At the DFT-r2SCAN level, cubic ZrN (T/K = 300) shows a median phonon MFP for thermal transport of 310 nm, a median group velocity vg of the heat carriers of 3.8 km/s and a median relaxation time τ of the heat carriers of 71 ps.
At the r2SCAN+U+rVV10 level, triclinic NaPbCu2Cl6 (P1, No. 1) shows a DOS at the Fermi level of 0.13 per eV per atom.
At the r2SCAN+rVV10 level, orthorhombic Rb3Ag2Cl5 (Immm, No. 71) shows a m*h,b of 0.54 m₀, a hole effective mass along a of 8.1 m₀ and a m*h,∥c of 42 m₀.
According to r2SCAN+rVV10, K2SiAs2 (Ibam) has a compression modulus of 26 GPa.
At the r2SCAN+rVV10 level, orthorhombic DySBr (Pmmn, No. 59) shows an atomic volume of 28.9 Å^3/atom.
At the DFT-r2SCAN level, cubic Ca6Sn2NF (Fm-3m, No. 225) (remark: without LO-TO splitting) shows a top zone-centre optical mode of 433 1/cm.
At the r2SCAN+rVV10 level, La4As2PTe (P2/m) shows a single-crystal elastic constant C46 of 21.4 GPa.
According to r2SCAN with HSE06 band edges, C on N's site in BaSi6N8 (Imm2) (site 4d at 0 0.32 0.14) has an ε(+1/0) − Ev of 0.46 eV, an Ec − ε(+1/0) of 4.05 eV, an ε(0/-1) − Ev of 1.74 eV and an Ec − ε(0/-1) of 2.78 eV.
At the r2SCAN and r2SCAN+rVV10 level, AlAsO3 (R-3) shows an optical dielectric constant of 3.32, an ε_ion of 3.68, a refractive index (RI) of 1.82, an optical birefringence of 0.113, a reflectance R (hν < Eg) of 0.085 and an electronic dipole polarizability of 6.43 Å³ per formula unit.
At the DFT-HSE06 level, trigonal RbCaBiI6 (P312, No. 149) shows a calculated minimum direct energy gap of 3.59 eV, a calculated Eg (with SOC) of 2.43 eV and a calculated minimum vertical band gap in the presence of SOC of 2.45 eV.
At the DFT-r2SCAN level, KN5 (Pnma) shows a low-frequency dielectric constant of 4.2.
According to r2SCAN with hybrid band edges, GaN with an amorphous Ta0.8Zr0.2O2.4 overlayer (remark: a learned potential made the glass) has a VBO (hole barrier) of 1.094 eV.